Simulation summary

With r²SCAN, we obtain for tetragonal AgCe2LiO2Te2 (space group P-4m2, #115) a zz component of the Te electric-field-gradient tensor in its principal axis system of -12.3 ×10²¹ V/m² and an EFG asymmetry parameter η at the Te site of 0.43.
Calculations on Cr on Sn's site in Sn3O4 (space group P21/c) with r²SCAN+rVV10, against HSE06's band edges yield a defect acceptor level above the valence band edge of 0.60 eV and a deepest defect energy level (above the VBM or below the CBM, whichever is closer) of 0.60 eV.
With r²SCAN, we obtain for trigonal intermetallic Mg2Rh3Bi (space group P-3m1, #164) a modulus of rigidity of 61.2 GPa, a modulus of elasticity of 160 GPa, a Poisson's ratio ν of 0.31, a theoretical density of 9.80 g/cm^3, a modulus of hydrostatic compression of 140 GPa and a universal anisotropy factor AU of 0.42.
Calculations on tetragonal AlO2SY (space group P4mm, #99) with r²SCAN yield a Pugh's ratio B/G of 1.76, a longitudinal sound velocity of 7.42 km/s, a transverse wave speed cT of 4.22 km/s, a mean sound velocity vm of 4.69 km/s, a Debye characteristic temperature of 572 K and a minimum lattice thermal conductivity κ_min of 1.5 W/mK.
With r²SCAN, we obtain for orthorhombic intermetallic Sr3Tl2Pb (space group Cmmm, #65) an interband contribution to ε2 at 3 eV of 5.9 and an interband contribution to ε2 at 5 eV of 5.1.
Calculations on orthorhombic MgZn3O4 (magnesium zinc oxide) (space group Pmn2_1, #31) (at 600 K) with r²SCAN yield a frequency below which phonons contribute 50% of κL of 68 1/cm and a frequency below which phonons contribute 90% of κL of 133 1/cm.
With r²SCAN, we obtain for tetragonal intermetallic SrCu4Ga4 (space group I4/m, #87) an average Bader volume per Sr atom of 21.2 Å3, an average Bader volume per Cu atom of 17.7 Å3 and an average Bader volume per Ga atom of 16.6 Å3.
With r²SCAN+rVV10 with HSE06 band edges, we obtain for R-3m KPrO2(0001) on an I-42d CuGaS2(101) substrate, coincidence cell 2 (remark: 4f levels left out) a valence band offset ΔEv (positive if lower in CuGaS2) of 1.34 eV and a conduction band offset ΔEc (positive if lower in CuGaS2) of 4.18 eV.
Calculations on cubic ScCo3C (scandium cobalt carbide) (space group Pm-3m, #221) with r²SCAN yield an average vibrational frequency of the scandium atoms of 218 1/cm, an average vibrational frequency of the cobalt atoms of 196 1/cm and an average vibrational frequency of the carbon atoms of 595 1/cm.
Calculations on orthorhombic intermetallic Rh4ZnAl3 (space group Pmmm, #47) with r²SCAN yield an interband contribution to ε2 at 3 eV of 13 and an interband contribution to ε2 at 5 eV of 4.5.
Calculations on tetragonal NSr4Te2 (space group I4/mmm, #139) with r²SCAN+rVV10 yield a ρ × λ (worst axis) of 93.9 ×10⁻¹⁶ Ω m².
Calculations on orthorhombic Mg3CdO4 (magnesium cadmium oxide) (space group Cmmm, #65) with PET-OMat-S (machine-learned potential) yield a bulk modulus B0 of 144 GPa.
Calculations on monoclinic Rb2Ce2MgSe6 (rubidium cerium magnesium selenide) (space group C2/m, #12) with r²SCAN+rVV10 shifted to the HSE06 gap yield a RI (long-wavelength limit) of 2.39, a high-frequency dielectric constant ε∞ of 5.72, a refractive index at 589 nm of 2.92, a birefringence Δn at long wavelengths of 0.298, a birefringence at 589 nm of 0.729 and an optical absorption edge at 1 μm⁻¹ (direct transitions only) of 2.18 eV.
With r²SCAN+U, we obtain for tetragonal FrBa2Cr2F11 (francium barium chromium fluoride) (space group I4/mmm, #139) a Weiss temperature of -38 K.
Calculations on triclinic CsMnTiS3 (cesium manganese titanium sulfide) (space group P-1, #2) with r²SCAN yield an effective density of states in the valence band at 300 K of 4.2e+20 cm^-3, an energy offset ΔE to the next same-spin valence band of 0.07 eV and a magnitude of the VBM offset between spin channels of 0.05 eV.
When unstrained CdSe (wurtzite, P63mc) is measured, the band gap is 1.75 eV (300 K). Calculations on wurtzite cadmium selenide (space group P6_3mc, #186) (+1% uniaxial strain along [1-100]) with rSCAN yield a calculated direct gap Eg,dir of 1.014 eV.
Calculations on monoclinic RbBiZnTe3 (rubidium bismuth zinc telluride) (space group P2_1/m, #11) with r²SCAN+rVV10 yield an occupied Zn 3d band center relative to the valence band maximum of -6.68 eV, a tellurium 5s occupation number per atom of 1.9, an occupied Te 5s band center relative to the valence band maximum of -10.30 eV, a tellurium 5p occupation number per atom of 4.8 and an occupied Te 5p band center relative to the valence band maximum of -1.67 eV.
With GGA-PBEsol, we obtain for rhombohedral SnSi3 (tin silicide) (space group R3m, #160) a softest optical mode frequency at q = 0 (negative if unstable) of 73.66 1/cm, an average κL at 300 K of 43.08 W/mK, a lattice thermal conductivity κ⊥ (normal to c) at 300 K of 47.61 W/mK and an average lattice thermal conductivity of the isotopically pure crystal at 300 K of 48.87 W/mK.
Calculations on ZrTaPd4 (space group Cmmm) with r²SCAN yield an interband contribution to ε2 at 3 eV of 21 and an interband contribution to ε2 at 5 eV of 12.
As measured, Al2S3 (P61) has a band gap of 4.1 eV. Calculations on monoclinic aluminum sulfide (Al2S3) (space group Cc, #9) with WC yield a calculated energy band gap of 2.75 eV.
With r²SCAN, we obtain for orthorhombic VMoB4 (vanadium molybdenum boride) (space group Immm, #71) an average Bader volume per V atom of 8.2 Å3, an average Bader volume per Mo atom of 11.4 Å3 and an average Bader volume per B atom of 7.5 Å3.
Calculations on monolayer SnS on a V(110) electrode with r²SCAN+rVV10 (remark: the sheet didn't stay whole) yield a Wad (unrelaxed) of 5.47 J/m², a work function Φ of the contact of 5.03 eV and a change in vacuum level upon adsorption of the 2D material of -0.819 eV.
Calculations on a 2D form of Bi2Ge2Se5 with revTPSS yield an electron effective mass m* of 0.12 m0.
Calculations on rhombohedral intermetallic BaSr2Mg2Ga2 (space group R-3m, #166) with r²SCAN yield a ρ × λ (worst axis) of 59.8 ×10⁻¹⁶ Ω m².